monoclinic CoF₃ (C2/c, monoclinic) by r²SCANh => volume of the unit cell (16 atoms) 192.3 Å³
hexagonal TaTiVN₃ (P6̄, hexagonal) by r²SCAN => volume of the unit cell 62.33 Å³, number of atoms in the cell 6
orthorhombic Cs₂Sn₂O₃ (Pnma, orthorhombic) by r²SCAN+rVV10 => volume of the conventional unit cell (Z = 4) 733.0 Å³
trigonal Zr₂O (P3̄m1, trigonal) by DFT-LDA => conventional cell volume 46.13 Å³, number of formula units Z 1